Simulation summary

## HfV3Al2C2 (space group P3m1)
rev-vdW-DF2 results
unit cell volume (Z = 1): 104.7 Å³

## Ag2P2O7 (space group C2/m, No. 12)
r2SCAN results
unit cell volume: 278.5 Å³
number of atoms in the cell: 22
volume per atom: 12.66 Å³

## Na3Au (space group I4/mmm, No. 139)
HSE06 results
unit cell volume (Z = 2): 199.6 Å³
volume per atom: 24.94 Å³

## ordered In0.25Ga0.5Al0.25P (space group I-42m, No. 121)
rVV10 results
unit cell volume (16 atoms): 357.7 Å³